Computed values

BEEF-vdW run on Y5Ga3 (space group C2/m), neutral Y vacancy (site 3 of 4), 32-atom cell finished: density of electronic states g(E) within roughly 0.4 eV on either side of the Fermi level = 1.041 states/eV per atom
r2SCAN+D3(BJ)-ATM+SOC run on rhombohedral Cs1 Sc1 Se1 Te1 (space group R3m) finished: me* = 0.56 m_0
DFT-PBEsol run on Fr2ZnCdI6 (space group P-3m1) finished: lowest zone-centre optic mode frequency (negative when imaginary) = 20.10 cm^-1, average electronic part of the relative permittivity = 4.407, polarization-averaged long-wavelength refractive index = 2.099, linear birefringence (e-ray index minus o-ray index) = 0.052
r2SCAN+U+rVV10 shifted to the HSE06 gap run on cubic Br6 Ni1 Pb1 Rb2 (space group Fm-3m) finished: energy at which direct absorption first reaches 10 per micrometre = 2.93 eV, absorption coefficient at 589 nm from direct transitions = 0.00 per μm, η_max of an ideal 0.5 μm thick solar cell (direct transitions only) = 6.5 %